Computed values

Q: What does rVV10 give for Sn2TeS2 [C2/m, monoclinic]?
A: The unit cell volume (Z = 4) is 544.9 Å³.

Q: What does PET-OMat-S (machine-learned potential) give for Zn2InSiAs4 [Fmm2, orthorhombic]?
A: The unit cell volume is 770.3 Å³ and the number of atoms in the cell is 32.

Task: estimate the PET-MAD-S 1.6 (machine-learned potential) result for NaAs3 [R-3m, rhombohedral].
Answer: unit cell volume (hexagonal axes) 412.7 Å³ and number of formula units Z 3

Q: What does r²SCAN give for InNbTe2 [P6_3/mmc, hexagonal]?
A: The unit cell volume is 218.1 Å³ and the number of atoms in the cell is 8.

Task: estimate the GGA-PBE result for Fe2O3·2H2O [C2, monoclinic].
Answer: unit cell volume (22 atoms) 241.3 Å³

Task: estimate the r²SCAN result for Li3AsO4 [P-43n].
Answer: unit cell volume 163.3 Å³ and number of atoms in the cell 16

Q: What does r²SCAN give for BaSr2Ag4 [Immm, orthorhombic]?
A: The unit cell volume is 433.2 Å³, the number of formula units Z is 2 and the volume per atom is 30.94 Å³.

Task: estimate the r²SCAN result for L21 TaFe2Al.
Answer: unit cell volume (Z = 4) 201.9 Å³

Q: What does r²SCAN+D4 give for scheelite-type sodium periodate?
A: The unit cell volume (Z = 4) is 327.8 Å³.

Q: What does r²SCAN+rVV10 give for lithium tetrafluoroaluminate [P2_1/c, monoclinic]?
A: The unit cell volume (Z = 2) is 114.2 Å³.

Q: What does r²SCAN+U give for Fe3V2O8 [Cmce, orthorhombic]?
A: The unit cell volume is 593.8 Å³ and the number of atoms in the cell is 52.

Task: estimate the r²SCAN result for BaSr6O2(O2)5 [C2/m].
Answer: unit cell volume 581.8 Å³ and number of atoms in the cell 38

Q: What does r²SCAN+rVV10 give for K2PdCl4 [P4/mmm]?
A: The unit cell volume (Z = 1) is 196.5 Å³ and the volume per atom is 28.07 Å³.

Task: estimate the r²SCAN result for Cr2RhCu [P4/mmm, tetragonal].
Answer: unit cell volume 53.22 Å³, number of atoms in the cell 4 and volume per atom 13.31 Å³

Q: What does BEEF-vdW give for WPt3 [P4/mmm, tetragonal]?
A: The unit cell volume (Z = 1) is 63.36 Å³.

Q: What does SevenNet-l3i5 (machine-learned potential) give for Fe7NiB4 [Amm2, orthorhombic]?
A: The unit cell volume is 215.8 Å³, the number of atoms in the cell is 24 and the volume per atom is 8.993 Å³.

Task: estimate the SevenNet-l3i5 (machine-learned potential) result for strontium orthosilicate [I4/mmm, tetragonal].
Answer: unit cell volume (14 atoms) 173.1 Å³

Task: estimate the r²SCAN result for LaEu2UN4 [Fmm2, orthorhombic].
Answer: unit cell volume 530.9 Å³ and number of formula units Z 4

Task: estimate the revTPSS result for B2 cobalt aluminide.
Answer: unit cell volume (Z = 1) 22.47 Å³ and volume per atom 11.23 Å³

Task: estimate the r²SCAN+rVV10 result for MgZrSe3 [Imma].
Answer: unit cell volume 2033 Å³ and number of atoms in the cell 80

Task: estimate the SevenNet-0 (machine-learned potential) result for ZrO2 [Pca21].
Answer: unit cell volume (12 atoms) 141.4 Å³

Q: What does r²SCAN+U give for sodium manganese dioxide [I-42d, tetragonal]?
A: The unit cell volume is 192.6 Å³ and the number of formula units Z is 4.

Task: estimate the MS1 result for Ir4Hg3Si [I4/mmm].
Answer: unit cell volume 252.6 Å³ and number of atoms in the cell 16

Q: What does HSE give for MgScCu2 [Fm-3m]?
A: The unit cell volume is 263.0 Å³ and the number of atoms in the cell is 16.

Q: What does r²SCAN give for chalcopyrite cadmium silicon arsenide?
A: The unit cell volume (16 atoms) is 383.0 Å³.

Q: What does r²SCAN give for Cs3As7 [Cmc2_1, orthorhombic]?
A: The unit cell volume is 1674 Å³ and the number of atoms in the cell is 40.

Task: estimate the vdW-DF-C09 result for BaReO3 [P6_3mc, hexagonal].
Answer: unit cell volume (Z = 2) 148.9 Å³

Q: What does GGA-PBEsol give for CdNbAu2 [P4/mmm, tetragonal]?
A: The unit cell volume (Z = 1) is 70.31 Å³.

Q: What does PBE+D3(BJ) give for β-quartz GeO2 [P6222]?
A: The unit cell volume is 149.2 Å³ and the number of atoms in the cell is 9.

Task: estimate the PET-OMat-S (machine-learned potential) result for Nb6Mg3Ag [Amm2].
Answer: unit cell volume 383.5 Å³ and number of atoms in the cell 20

Q: What does GGA-PBEsol give for GeSn2N4 [Pm]?
A: The unit cell volume is 207.9 Å³, the number of formula units Z is 2 and the volume per atom is 14.85 Å³.

Q: What does PBE0 give for cubic iron germanide?
A: The unit cell volume is 111.0 Å³, the number of formula units Z is 4 and the volume per atom is 13.87 Å³.